First-principles data

formula	functional	remark	static dielectric constant
amorphous Hf60La21Si10Zr9 oxide	DFT (r2SCAN)	a learned potential made the glass	18.027
amorphous As29Se53Te18	DFT (r2SCAN)	a learned potential made the glass	15.165
amorphous Zr0.53Ta0.47O2.235	DFT (r2SCAN)	a learned potential made the glass	22.235
amorphous In0.62Zn0.38O1.31	DFT (r2SCAN)	a learned potential made the glass	13.643
amorphous Sb26As23Ge21Te30	DFT (r2SCAN)	a learned potential made the glass	28.091
amorphous Hf60La40 oxynitride with 13% N	DFT (r2SCAN)	a learned potential made the glass	22.572
amorphous As45Te29Se26	DFT (r2SCAN)	a learned potential made the glass	16.972
amorphous Si0.56Al0.3B0.14O1.78	DFT (r2SCAN)	a learned potential made the glass	4.803
amorphous Al0.51Si0.39K0.1O1.595	DFT (r2SCAN)	a learned potential made the glass	6.004
amorphous Zr0.55Ta0.3Ba0.1La0.05O2.025	DFT (r2SCAN)	a learned potential made the glass	21.896
amorphous La0.38Nb0.34Hf0.28O1.98	DFT (r2SCAN)	a learned potential made the glass	22.116
amorphous Ge13Sb40Se47	DFT (r2SCAN)	a learned potential made the glass	29.3
amorphous Al0.39Si0.35B0.26OxNy (N/(N+O) = 0.12)	DFT (r2SCAN)	a learned potential made the glass	5.92